First-principles data

When rhombohedral Sc4Al3N7 [R3m, #160] is calculated with GGA-PBEsol, the B_0 is 229 GPa.

When monoclinic BiInS2 [P21/m, #11] is calculated with r2SCAN+rVV10, the B_0 is 48 GPa.

We ran r²SCAN on tetragonal ScFeC2 [P4/nmm, #129] and found that its B_0 is 178 GPa.

We ran r²SCAN on cubic Sc3PbB [Pm-3m, #221] and found that its B_0 is 84 GPa.

When orthorhombic Ti5C4N [Immm, #71] is calculated with MACE-MPA-0 (machine-learned potential), the B_0 is 284 GPa.

We ran r²SCAN on orthorhombic Hf2P [Pnnm, #58] and found that its B_0 is 155 GPa.

When cubic ScPdZnAl [F-43m, #216] is calculated with r²SCAN, the B_0 is 119 GPa.

We ran r²SCAN on cubic MgS2 [Pa-3, #205] and found that its B_0 is 66 GPa.

We ran r2SCAN+rVV10 on Ba2PtZn [R3m] and found that its B_0 is 21 GPa.

We ran r²SCAN on monoclinic Mg2V2O7 (magnesium pyrovanadate) [C2/c, #15] and found that its B_0 is 59 GPa.

We ran r2SCAN+rVV10 on trigonal CaTi8S16 [P-3m1, #164] and found that its B_0 is 46 GPa.

When monoclinic Zn2Sn2Sb3As [C2, #5] is calculated with r2SCAN+rVV10, the B_0 is 53 GPa.